| Compound | Space group | Theory | Result |
|---|---|---|---|
| In3GaP4 | P-43m | HSE06 + spin-orbit coupling | Seebeck coefficient at zero doping and T = 900 K -519 μV K⁻¹ |
| WMo3Te2Se6 | P3m1 | HSE06 + spin-orbit coupling | Seebeck coefficient at zero doping and T = 600 K -177 μV K⁻¹; Seebeck coefficient at zero doping and T = 900 K -167 μV K⁻¹ |
| CaTi2SnO6 | Amm2 | r2SCAN + spin-orbit coupling | Seebeck coefficient at zero doping and T = 900 K 144 μV K⁻¹ |
| Ga2GeTe | I-42d | HSE06 + spin-orbit coupling | Seebeck coefficient S_a of the undoped material at 600 K -536 μV K⁻¹; Seebeck coefficient S_a of the undoped material at 900 K -363 μV K⁻¹; intrinsic Seebeck coefficient along the c axis at 600 K -547 μV K⁻¹; intrinsic Seebeck coefficient along the c axis at 900 K -364 μV K⁻¹ |